Computed values

SrLuCo4Ge4 (strontium lutetium cobalt germanide) [Cmmm, no. 65] by AM05 -> cell volume 315.4 Å³, number of atoms in the cell 20
Ga3Na2N3H2 [R3m, no. 160] by DFT-HSE06 -> cell volume (hexagonal axes, Z = 3) 357.0 Å³
CsCd2 [Imma] by DFT-r2SCAN -> cell volume (12 atoms) 445.4 Å³
HgCd4SeTe4 [Imm2, no. 44] by DFT-PBEsol -> cell volume 659.7 Å³, number of formula units Z 2
BaNiTeO6 [P312] by r2SCAN+rVV10 -> cell volume (Z = 1) 127.5 Å³, volume per atom 14.17 Å³
NBT (NaBiTi2O6) [P4mm, no. 99] by DFT-PBE -> cell volume 132.7 Å³, number of atoms in the cell 10
Sr6MgGa2 [Immm] by DFT-r2SCAN -> cell volume 1446 Å³, number of formula units Z 4
Si2Ge3C [Cm, no. 8] by DFT (LDA) -> cell volume 206.4 Å³, number of atoms in the cell 12
Nb3VO8 (niobium vanadium oxide) [C2/m, no. 12] by WC -> cell volume 272.1 Å³, number of formula units Z 2, volume per atom 11.34 Å³
RuSi2 (ruthenium silicide) [Fm-3m, no. 225] by DFT-PBE -> cell volume (12 atoms) 183.8 Å³
Ba5Ga intermetallic [P4/mmm, no. 123] by MACE-MPA-0 (machine-learned potential) -> cell volume 317.3 Å³, number of atoms in the cell 6, volume per atom 52.88 Å³
Sc3In2Al3N8 [Cm] by PET-OMat-S (machine-learned potential) -> cell volume 347.3 Å³, number of formula units Z 2, volume per atom 10.85 Å³
copper gallium ditelluride (CuGaTe2) [Pna21, no. 33] by DFT-r2SCAN -> cell volume (Z = 4) 437.3 Å³
Sc5ZrN6 (scandium zirconium nitride) [C2/m, no. 12] by DFT-r2SCAN -> cell volume 275.3 Å³, number of atoms in the cell 24
Ni5Zr3Te6 [Cm] by r2SCAN+rVV10 -> cell volume (28 atoms) 615.4 Å³, volume per atom 21.98 Å³
Hf2Ge2SeS [P4mm, no. 99] by N12 -> cell volume 103.3 Å³, number of atoms in the cell 6